We ran r²SCAN on Mg4Au3Sb (I4/mmm, #139) (remark: without LO-TO splitting) and found that its highest-frequency Γ mode without LO–TO splitting is 290 cm-1.
We ran AM05 on a (100) slab of tantalum diboride (TaB2) (I41/amd, #141) (9.5 Å slab) and found that its work function φ is 4.8 eV. Measurements on TaB2 (P6/mmm) find a work function of 4.09 eV (298 K).
We ran HSE on a (010) slab of BiHP4O12 (P-1, #2) (H (out of HO) termination above O, O, P, O (out of HO) and PO, from the bulk band edges) and found that its E_vac − E_CBM is 2.4 eV.
We ran r²SCAN+SOC on Ag2SO4 (I-42m) and found that its intrinsic a-axis conductivity normalised by the relaxation time τ at 900 K is 0.0017 ×10¹⁸ per Ω m s and its intrinsic electrical conductivity in the c direction divided by the relaxation time at 900 K is 0.00099 ×10¹⁸ per Ω m s.